First-principles data

r2SCAN+rVV10 gives CsFe2S3 (Cmcm) a mean net atomic charge of Cs from Bader analysis of 0.83 e, a mean net atomic charge of Fe from Bader analysis of 0.99 e and a mean net atomic charge of S from Bader analysis of -0.94 e.
r2SCAN+rVV10 predicts that NiCrSe4 (P2/m) has a 3d-projected local density of states at the Fermi level per eV per nickel atom of 0.18, a 3d-projected local density of states at the Fermi level per eV per chromium atom of 0.27 and a 4p-projected local density of states at the Fermi level per eV per selenium atom of 0.45.
r2SCAN with HSE06 band edges gives VP4 on InAs(110) (remark: this method failed its lab check) a Φ_Bn of -0.51 eV and a Φ_Bp of 0.76 eV.
HSE06 + spin-orbit coupling gives Ag2GeTe3 (Cmc2_1) a carrier concentration n = p in the undoped material at 300 K of 4.2e+14 cm^-3, a carrier concentration n = p in the undoped material at 600 K of 1.7e+17 cm^-3 and a carrier concentration n = p in the undoped material at 900 K of 2.6e+18 cm^-3.
derived from r2SCAN and from AFQMC on cohesion (with the RPA's size correction) gives Zn2PN3 (Cmc21) a cohesive energy per unit volume (AFQMC) of 0.3853 eV/Å³.
r2SCAN predicts that Y2Zr2GaSb (I4mm) has a mean net atomic charge of Y from Bader analysis of 1.51 e, a mean net atomic charge of Zr from Bader analysis of 0.56 e, a mean net atomic charge of Ga from Bader analysis of -2.08 e and a mean net atomic charge of Sb from Bader analysis of -2.06 e.
mBEEF predicts that Bi3AlO (Pm-3m) has an atomic volume of 23.5 Å3/atom.
r2SCAN predicts that Sr6Zn2Al (Immm) has a mass per unit volume of 3.30 g/cc.
r2SCAN+rVV10 gives KTlSiSeS2 (C2/m) a main component V_zz of the EFG tensor at Si of -2.56 ×10²¹ V/m², a Si quadrupolar asymmetry parameter η_Q of 0.89, a main component V_zz of the EFG tensor at Se of 23.8 ×10²¹ V/m² and a Se quadrupolar asymmetry parameter η_Q of 0.12.
r2SCAN predicts that La2Al2Ge2C (C2/m) has a lanthanum 5d occupation number per atom of 1.9, a lanthanum 4f occupation number per atom of 0.2, an occupied La 4f band centre relative to E_F of -1.61 eV, an aluminum 3p occupation number per atom of 1.7, a germanium 4s occupation number per atom of 1.3 and an occupied Ge 4s band centre relative to E_F of -8.32 eV.
r2SCAN predicts that Ba3Mg4Zn4 (Immm) has a lightness in the CIE L*a*b* color space of 88, a redness (a*) of -4, a b* of 3 and a CIELAB chroma C* of 5.
HSE06 gives TiSiC2 (R3m) (uniaxial strain ε = +0.5% along [0001]) a computed minimum direct energy gap of 2.180 eV.